We ran DFT-r2SCAN on CaMnRuAs₂ [I4̄m2] and found that its states at the Fermi level per eV per atom of its element (Ca 3d) is 0.25, its states at the Fermi level per eV per atom of its element (Mn 3d) is 0.38, its states at the Fermi level per eV per atom of its element (Ru 4d) is 0.88, its states at the Fermi level per eV per atom of its element (As 4s) is 0.043 and its states at the Fermi level per eV per atom of its element (As 4p) is 0.30.

We ran r²SCAN+rVV10 on C₈H₉F₈N₄NiP [P4/nmm] and found that its mean Bader basin volume (Ni) is 8.8 Å³, its mean Bader basin volume (C) is 9.4 Å³, its mean Bader basin volume (P) is 2.2 Å³, its mean Bader basin volume (N) is 12.8 Å³, its mean Bader basin volume (H) is 4.7 Å³ and its mean Bader basin volume (F) is 14.9 Å³.

We ran r²SCAN+rVV10 with HSE06 band edges on substitutional Li on the Mg site in ordered MgTe₀.₅Se₀.₅ [P3m1] (crystallographic site 1a located at 0, 0, 0) (remark: further charges may be stable) and found that its unpaired electrons (charge 0) is 1 and its unpaired electrons (charge -1) is 0.00.

We ran r²SCAN with hybrid band edges on amorphous Hf0.6In0.4O1.8 on GaN (remark: a learned potential made the glass; this method failed a lab check: barrier for electrons) and found that its electron barrier is 0.202 eV.